Compound; Symmetry; Functional; Result
monoclinic Ag₄Cd₄Ga₃AlTe₆Se₆; P2; r2SCAN; "unit-cell volume 695.8 Å³; number of formula units Z 1"
monoclinic Ti₅Rh₆In; P2/m; r²SCAN+rVV10; "unit-cell volume (12 atoms) 178.7 Å³; volume per atom 14.89 Å³"